We ran DFT-r2SCAN on Ta₃Fe₂ [No. 123] and found that its unscreened plasma energy of the conduction electrons is 4.33 eV, its minimum principal-axis bare plasma energy ħω_p,min is 2.83 eV, its lowest-energy plasmon is 21.08 eV, its solar absorptance of an opaque sample is 40 %, its T_lum (film thickness 10 nm) is 20 % and its hyperbolic window width is 0.00 eV. When TaMnRuIr [No. 216] is calculated with DFT-r2SCAN, the unscreened plasma energy of the conduction electrons is 3.00 eV, the lowest-energy plasmon is 16.14 eV, the solar absorptance of an opaque sample is 46 %, the T_lum (film thickness 10 nm) is 15 % and the mean ε2 over 800–2500 nm (interband only, no Drude term) is 31. We ran DFT-r2SCAN on Mg₆Pd₅Sb [No. 71] and found that its unscreened plasma energy of the conduction electrons is 5.02 eV, its minimum principal-axis bare plasma energy ħω_p,min is 4.79 eV, its lowest-energy plasmon is 13.64 eV, its plasmonic quality factor −ε_1/ε_2 at 633 nm is 0.76, its solar absorptance of an opaque sample is 29 % and its T_lum (film thickness 10 nm) is 29 %. We ran DFT-r2SCAN on V₅Mo₂Rh [No. 139] and found that its unscreened plasma energy of the conduction electrons is 5.14 eV, its lowest-energy plasmon is 10.90 eV, its plasmonic quality factor −ε_1/ε_2 at 633 nm is 0.20, its solar absorptance of an opaque sample is 33 %, its T_lum (film thickness 10 nm) is 16 % and its hyperbolic window width is 0.00 eV.